Calculated properties

| crystal | symmetry | method | formation energy from the elements [eV/atom] |
|---|---|---|---|
| LaScMg4 | Cm | r²SCAN | -0.01 |
| BaTaS3 | P63/mmc | r²SCAN | -1.75 |